Computed values

We ran PBE on diamond cubic Si in Fd-3m and found that its unit cell volume is 163.5 Å³, its number of atoms in the cell is 8 and its volume per atom is 20.44 Å³.

When VCu2 in Cmme is calculated with r2SCAN, the cell volume V is 144.6 Å³, the number of atoms in the cell is 12 and the volume per atom is 12.05 Å³.

We ran HSE06 on Sn7C in Pm and found that its cell volume V is 235.2 Å³ and its number of atoms in the cell is 8.

When PtSi2 in C2/m is calculated with r2SCAN, the volume of the conventional unit cell (Z = 4) is 188.0 Å³.

We ran PET-OMat-S (machine-learned potential) on SrLa2Ag in P4mm and found that its cell volume V (Z = 1) is 141.3 Å³ and its volume per atom is 35.31 Å³.

When TaMoS4 in P1 is calculated with HSE06+D3(BJ), the volume of the unit cell is 103.6 Å³, the number of atoms in the cell is 6 and the volume per atom is 17.26 Å³.

We ran r2SCAN on CsCl-type RuAl and found that its cell volume is 26.58 Å³ and its number of atoms in the cell is 2.

We ran LAK on LaTaSi in P4/nmm and found that its unit cell volume (Z = 2) is 144.1 Å³.

When AlSb in F-43m is calculated with PBEsol, the cell volume V (8 atoms) is 233.4 Å³.

When Cd5S2Te3 in Imm2 is calculated with HSE06, the volume of the unit cell is 620.1 Å³, the number of formula units Z is 2 and the volume per atom is 31.00 Å³.

We ran MACE-MPA-0 (machine-learned potential) on FeCo4Al3 in P4/mmm and found that its unit-cell volume (8 atoms) is 93.18 Å³.

When LuIn3Al4O12 in R3 is calculated with SevenNet-l3i5 (machine-learned potential), the volume of the conventional unit cell (hexagonal axes) is 630.6 Å³ and the number of atoms in the cell is 60.